First-principles data

Zn2VO(PO4)2 in I4cm was studied in r²SCAN+U, where its rms displacement at 298 K (Zn, c) equals 0.106 Å, its rms displacement at 298 K (Zn, perpendicular to c) equals 0.100 Å, its rms displacement at 298 K (V, c) equals 0.136 Å, its rms displacement at 298 K (V, perpendicular to c) equals 0.072 Å, its rms displacement at 298 K (P, c) equals 0.099 Å and its rms displacement at 298 K (P, perpendicular to c) equals 0.079 Å.
Sr2Sb2O5 in Pnma was studied in r2SCAN, where its rms displacement at 298 K (O, a) equals 0.117 Å, its rms displacement at 298 K (O, b) equals 0.103 Å and its rms displacement at 298 K (O, c) equals 0.108 Å.